Simulation summary

InGaN2 in Pmn21 by DFT (PBE) => volume of the unit cell 110.3 Å³, number of formula units Z 2
LiSbO2 in P3m1, trigonal by PBE+D3 => volume of the unit cell 60.78 Å³, number of atoms in the cell 4
TiCo2Be in Fm-3m, cubic by r2SCAN meta-GGA => volume of the unit cell (Z = 4) 170.2 Å³
K2VCl3F in Immm, orthorhombic by r2SCAN meta-GGA (remark: not the ground state) => volume of the unit cell 327.7 Å³, number of atoms in the cell 14
InGa4As5 in I-4m2, tetragonal by GFN1-xTB (tight binding) => volume of the unit cell 484.9 Å³, number of formula units Z 2
MgCd2Zn3Te6 in P3m1, trigonal by DFT (PBEsol) => volume of the unit cell (Z = 1) 369.9 Å³
GeS in P63mc by rev-vdW-DF2 => volume of the unit cell (Z = 2) 101.0 Å³, volume per atom 25.24 Å³
CoCu6Al7 in P2/m, monoclinic by PET-OMat-S (machine-learned potential) => volume of the unit cell 181.3 Å³, number of atoms in the cell 14, volume per atom 12.95 Å³
rubidium hexafluoroarsenate in R-3, rhombohedral by HSE06 hybrid DFT => volume of the unit cell (hexagonal axes, 24 atoms) 394.1 Å³
Mg2Ga in R32, rhombohedral by MACE-MPA-0 (machine-learned potential) => volume of the unit cell (hexagonal axes, 18 atoms) 372.4 Å³
SrAg2GeS4 in I222, orthorhombic by HISS+SOC => volume of the unit cell 361.6 Å³, number of atoms in the cell 16
CuGaP2Cl4 in Ccce, orthorhombic by r2SCAN+rVV10 => volume of the unit cell 1553 Å³, number of formula units Z 8, volume per atom 24.26 Å³